At the DFT-r2SCAN level, Fe₂Ni₉Sn [P4/mmm] shows a Fe local moment of 3.22 Bohr magnetons. At the DFT-r2SCAN level, TlGdCu2F8 [I422] shows a Gd local moment of 6.89 Bohr magnetons, a Cu local moment of 0.76 Bohr magnetons and a F local moment of 0.05 Bohr magnetons. At the DFT-r2SCAN level, Fe₂CoSi [Immm] shows a Fe local moment of 2.60 Bohr magnetons, a Co local moment of 1.45 Bohr magnetons and a Si local moment of -0.08 Bohr magnetons. According to DFT-r2SCAN, UHf₃N₄ [R3̄m] has a U local moment of 1.59 Bohr magnetons. At the r2SCAN+U level, Fe₂PaTiO₆ [P1] shows a Pa local moment of 0.05 Bohr magnetons and a Ti local moment of 0.66 Bohr magnetons. According to DFT-r2SCAN, Fe₁₆SiC₄ [C2/m] has a Si local moment of -0.12 Bohr magnetons and a C local moment of -0.16 Bohr magnetons. At the DFT-r2SCAN level, Fe3CoPt4 [Pmma] shows a Co local moment of 2.12 Bohr magnetons. According to DFT-r2SCAN, NbMnNiIr [Pmmm] has a Nb local moment of -0.49 Bohr magnetons, a Mn local moment of 3.24 Bohr magnetons, a Ni local moment of 0.14 Bohr magnetons and an Ir local moment of 0.11 Bohr magnetons. According to DFT-r2SCAN, Zr4VGa3 [I4/mcm] has a Zr local moment of 0.30 Bohr magnetons. According to r2SCAN+U, CaVF₄ [C2/c] has a V local moment of 2.22 Bohr magnetons. At the DFT-r2SCAN level, CoNi₂ [P2₁/m] shows a Co local moment of 1.99 Bohr magnetons. At the r2SCAN+U+rVV10 level, NiIBr₄ [C2/c] shows a Ni local moment of 1.52 Bohr magnetons and an I local moment of -0.23 Bohr magnetons. At the r2SCAN+rVV10 level, Rb₂YUS₄ [P2/m] shows an Y local moment of 0.03 Bohr magnetons and a U local moment of 2.56 Bohr magnetons. According to r2SCAN+rVV10, CsHgRuBr₆ [C2] has a Ru local moment of 0.75 Bohr magnetons. At the DFT-r2SCAN level, MgPtAsO6 [P-31c] shows a Pt local moment of 0.22 Bohr magnetons and an O local moment of 0.11 Bohr magnetons. According to r2SCAN+U, Li₄FePtO₆ [C2] has a Fe local moment of 3.78 Bohr magnetons and a Pt local moment of -0.17 Bohr magnetons. According to DFT-r2SCAN, LaAm4O(BO3)3 [Cm] has a La local moment of 0.03 Bohr magnetons. At the r2SCAN+rVV10 level, CsRbNpS₃ [C2/c] shows a Np local moment of 2.86 Bohr magnetons. At the r2SCAN+U level, SrMoF₆ [R3̄] shows a Mo local moment of 1.12 Bohr magnetons. According to r2SCAN+U, CuSc₂(P₂O₇)₂ [P2₁/c] has a Cu local moment of 0.73 Bohr magnetons. According to r2SCAN+U+rVV10, C₁₂H₂₄Cl₂N₄NiO₁₈Sr₂ [P1̄] has a Ni local moment of 1.70 Bohr magnetons. According to DFT-r2SCAN, V₅Fe₆Zn [Immm] has a Zn local moment of -0.03 Bohr magnetons. According to DFT-r2SCAN, Fe2GaSi [P4/mmm] has a Fe local moment of 0.15 Bohr magnetons. At the r2SCAN+rVV10 level, C₁₂H₇CeN₂O₇ [Cc] shows a Ce local moment of 0.92 Bohr magnetons.